First-principles data

* MgNi2P (Pnma): r2SCAN W_adh with Cu(111) (DFT, r²SCAN) 2.28 J m⁻², specific interfacial energy in contact with copper (111) using the r2SCAN functional 0.77 J m⁻², wetting ratio with the copper (111) surface calculated using the r²SCAN meta-GGA 0.727